## Ag2UO2F4 (C2/m)
r2SCAN results
formation energy: -2.43 eV atom⁻¹